Computed values

α-Al2O3 (R-3c), C on Al's site next to Ca on Al's site by HSE06 (remark: the host may rearrange around C_Al–Ca_Al(+2)) -> binding energy (positive if they attract) (C_Al(+1) + Ca_Al(+1) → C_Al–Ca_Al(+2)) 1.19 eV
diamond cubic Si (Fd-3m), Te on Si's site next to interstitial Si by r2SCAN (remark: the host may rearrange around Te_Si–Si_i(0)) -> binding energy (positive if they attract) (Te_Si(0) + Si_i(0) → Te_Si–Si_i(0)) 1.90 eV
ordered Hf0.5Zr0.5O2 (Pc), Al(Zr)-Ga(Hf) complex, long-range-ordered alloy by PBE0 (remark: the host may rearrange around Al_Zr–Ga_Hf(+1); the host may rearrange around Ga_Hf(+1)) -> binding energy (positive if they attract) (Al_Zr(0) + Ga_Hf(+1) → Al_Zr–Ga_Hf(+1)) 1.31 eV
monoclinic hafnia, C(O)-C(O) complex by HSE06 (remark: C_O–C_O(+4) has rearranged away from the named sites; a level of C_O–C_O may be missing) -> binding energy (positive if they attract) (C_O(+1) + C_O(+3) → C_O–C_O(+4)) 4.28 eV